First-principles data

We ran r2SCAN+U on Na2Ce(CO3)(PO4) in P21/m and found that its E above hull is 56 meV/atom and its density is 3.29 g/cc.
When BiMg2InO6 in R3 (300 K) is calculated with r2SCAN, the frequency at 50% cumulative lattice thermal conductivity is 63 cm⁻¹ and the frequency at 90% cumulative lattice thermal conductivity is 108 cm⁻¹.
When the (151) surface of Tm2NiSn6 in Cmmm (no spin) is calculated with r2SCAN+rVV10, the specific surface energy is 1.1 J m-2.
When the Y2ScInN4 (100) surface in Pmm2 (slab thickness = 11.9 Å) is calculated with HSE06, the theoretical min. direct gap is 2.285 eV.
We ran r2SCAN on TiNb3Al4 in Pmn21 and found that its interband imaginary permittivity ε″ at 3 eV is 19 and its interband imaginary permittivity ε″ at 5 eV is 9.9.
When In3Al2AsSb4 in R3m (biaxially strained by -1% in the (10-10) plane) is calculated with HSE06, the theoretical min. direct gap is 0.296 eV.
When Cd4Cu in I4/mmm is calculated with HSE06, the theoretical Eg is 0.0 eV.
We ran r2SCAN on Ta2O5-HfO2-Al2O3-TiO2 glass (molar ratio 43.4:35.7:11.6:9.3) (remark: a learned potential made the glass) and found that its dielectric constant κ (static) is 15.362.
We ran r2SCAN+rVV10 on P63/mmc Ti2GaC(0001) on P63/mmc InSe(0001) (remark: this method failed a lab check: work of separation) and found that its work of separation is 2.47 J m-2.
When MgIr2Zn6 in R-3m is calculated with r2SCAN (remark: metallic, and in good metals electrons carry most of the heat), the K/G is 2.28, the compressional wave velocity is 4.70 km/s, the transverse elastic wave velocity vt is 2.48 km/s, the vm is 2.77 km/s, the Debye temperature TD is 342 K and the minimum lattice thermal conductivity is 0.93 W/mK.
When SrAu6Al in R-3m is calculated with r2SCAN, the Au 5d orbital occupancy per atom is 9.8, the centre of gravity of the occupied Au 5d states with respect to the Fermi energy is -4.41 eV, the Al 3p orbital occupancy per atom is 2.4 and the centre of gravity of the occupied Al 3p states with respect to the Fermi energy is -3.94 eV.
We ran r2SCAN on Ga on Ta's site in amorphous Ta2O5 (mean over sites) (remark: the same calculation in HSE06 failed its lab check; a learned potential made the glass) and found that its (−/0) thermodynamic transition level above the valence band edge is 1.19 eV, its (2−/−) thermodynamic transition level above the valence band edge is 0.43 eV, its (3−/2−) thermodynamic transition level above the valence band edge is 3.90 eV, its (4−/3−) thermodynamic transition level above the valence band edge is 3.84 eV, its (2−/0) thermodynamic transition level above the valence band edge is 0.81 eV and its (4−/2−) thermodynamic transition level above the valence band edge is 3.87 eV.